Simulation summary

| Crystal | Symmetry | Theory | Remark | Result |
|---|---|---|---|---|
| monoclinic Co<sub>2</sub>FeSe<sub>4</sub> | C2/m, no. 12 | r²SCAN | - | cell volume 243.9 Å³; number of formula units Z 2; volume per atom 17.42 Å³ |
| triclinic Cs<sub>3</sub>SbS<sub>2</sub>F<sub>4</sub> | P-1, no. 2 | r²SCAN+rVV10 | - | cell volume 1070 Å³; number of atoms in the cell 40 |
| hexagonal SnMgTe<sub>2</sub> | P-6m2, no. 187 | rev-vdW-DF2 | - | cell volume V 317.5 Å³; number of formula units Z 2; volume per atom 39.69 Å³ |
| triclinic Mg<sub>10</sub>N<sub>4</sub>SeS<sub>3</sub> | P1, no. 1 | r²SCAN | - | cell volume V 272.5 Å³; number of formula units Z 1 |
| monoclinic K<sub>2</sub>Sr<sub>8</sub>Te<sub>9</sub> | P2/m, no. 10 | vdW-DF-cx | - | cell volume (Z = 1) 748.8 Å³ |
| SnSi2Ge3 | P3m1 | HSE | - | unit cell volume (12 atoms) 284.0 Å³ |
| monoclinic Co<sub>2</sub>Ni<sub>2</sub>Pt<sub>3</sub> | C2/m, no. 12 | r²SCAN | - | unit cell volume (14 atoms) 179.6 Å³ |
| tetragonal NaSbO<sub>3</sub> (sodium metaantimonate) | P4/mbm, no. 127 | GGA-PBEsol | - | unit cell volume 116.9 Å³; number of atoms in the cell 10 |
| LaTiIr2Ga | I-4m2 | r²SCAN | - | unit-cell volume (Z = 2) 193.3 Å³ |
| KAgO2 | C2/c | DFT-LDA | - | unit cell volume (Z = 4) 291.8 Å³ |
| tetragonal PbTi<sub>2</sub>O<sub>6</sub> | P4<sub>2</sub>/mnm, no. 136 | HSE06+D3 | - | volume of the unit cell (Z = 2) 200.9 Å³; volume per atom 11.16 Å³ |
| trigonal TaMoS<sub>3</sub>Se | P3m1, no. 156 | HSE06+D3(BJ) | - | unit cell volume 108.1 Å³; number of formula units Z 1 |
| tetragonal KCu<sub>4</sub>S<sub>3</sub> | P4/mmm, no. 123 | r²SCAN | - | unit-cell volume (Z = 1) 138.2 Å³ |
| orthorhombic Al<sub>3</sub>B<sub>4</sub>P<sub>5</sub>As<sub>2</sub> | Imm2, no. 44 | mBEEF | - | unit-cell volume (Z = 2) 436.7 Å³ |
| monoclinic Pt<sub>5</sub>Ni<sub>7</sub> | C2/m, no. 12 | GGA-PBEsol | - | conventional cell volume (Z = 2) 300.8 Å³; volume per atom 12.53 Å³ |
| Co4CuAgAl2 | Cmmm | r²SCAN | - | conventional cell volume 201.9 Å³; number of formula units Z 2; volume per atom 12.62 Å³ |
| cubic germanium monoselenide | - | r²SCAN+rVV10 | - | unit cell volume 175.4 Å³; number of atoms in the cell 8; volume per atom 21.92 Å³ |
| trigonal Bi<sub>2</sub>Sn<sub>2</sub>S<sub>5</sub> | P-3m1, no. 164 | HSE06+D3 | - | unit cell volume 217.8 Å³; number of formula units Z 1 |
| V2FeIr3 | Cmmm | r²SCAN | doubtful | conventional cell volume (12 atoms) 162.1 Å³; volume per atom 13.51 Å³ |
| orthorhombic K<sub>2</sub>Zn<sub>3</sub>S<sub>4</sub> | Ibam, no. 72 | r²SCAN | - | unit cell volume (Z = 4) 820.4 Å³; volume per atom 22.79 Å³ |
| W2CuAl5 | P4/mmm | GGA-PBE | - | cell volume (Z = 1) 118.3 Å³ |
| Ba2V2O7 | P-1 | HSE | - | unit cell volume (44 atoms) 734.4 Å³ |
| orthorhombic FeCoP | Pnma, no. 62 | r²SCAN | - | cell volume V 129.1 Å³; number of formula units Z 4 |
| orthorhombic Li<sub>2</sub>SiTeSe<sub>2</sub> | Cmc2<sub>1</sub>, no. 36 | HSE | - | unit cell volume 601.5 Å³; number of atoms in the cell 24 |